DFT-r2SCAN predicts that MgGa2SiN4 [Pmn21] has a unit cell volume of 175.8 Å³ and a number of formula units Z of 2. DFT-r2SCAN predicts that MgSiF6 [P21/c] has a cell volume V of 182.1 Å³ and a number of formula units Z of 2. DFT-PBEsol predicts that AgCuLa2Sb4 [P-4m2] has a conventional cell volume (8 atoms) of 200.7 Å³ and a volume per atom of 25.09 Å³. SevenNet-0 (machine-learned potential) gives Hf2MgO5 [Cmcm] a unit cell volume of 432.1 Å³, a number of atoms in the cell of 32 and a volume per atom of 13.50 Å³. r²SCAN+U gives Mn6O7F5 [P1] a volume of the unit cell (Z = 1) of 195.7 Å³ and a volume per atom of 10.87 Å³. DFT-r2SCAN predicts that C2ScTa [R-3m] has a unit cell volume (hexagonal axes, Z = 3) of 140.4 Å³. MACE-MPA-0 (machine-learned potential) gives Ge3SSe2 [P-3m1] a cell volume V (Z = 1) of 131.1 Å³. r²SCAN+rVV10 predicts that Hf3SnO8 [P-1] has a volume of the conventional unit cell of 277.2 Å³ and a number of atoms in the cell of 24. DFT-r2SCAN gives Au6Cu [I4/mmm] (remark: doubtful: the cells may differ in a second way, such as a distortion that only some of them made, so their differences needn't come from the stated change) a unit cell volume (Z = 2) of 233.6 Å³. DFT-PBE gives C4Ta3Ti [Cmmm] a unit cell volume of 173.5 Å³ and a number of atoms in the cell of 16. r²SCAN+rVV10 predicts that MoRbS3SeTa [Pmm2] has a volume of the conventional unit cell of 647.4 Å³, a number of atoms in the cell of 28 and a volume per atom of 23.12 Å³. DFT (LDA) predicts that NiCu2Al3 [P4/mmm] has a cell volume V (Z = 1) of 72.13 Å³.